First-principles data

Q: What does r²SCAN with spin-orbit coupling give for cubic O3 Ra1 Zr1 (Pm$\bar{3}$m, #221)?
A: The Rashba coefficient of the conduction edge in r2SCAN is 0.00 eV Å and the valley splitting of the valence edge in r2SCAN is 0.000 meV.